First-principles data

Task: estimate the r2SCAN result for HfMn6GaSn5 in P-6m2.
Answer: hafnium 5d density of states at the Fermi energy per eV per hafnium atom 0.60, manganese 3d density of states at the Fermi energy per eV per manganese atom 0.79, gallium 4s density of states at the Fermi energy per eV per gallium atom 0.029, gallium 4p density of states at the Fermi energy per eV per gallium atom 0.21, tin 5s density of states at the Fermi energy per eV per tin atom 0.029 and tin 5p density of states at the Fermi energy per eV per tin atom 0.26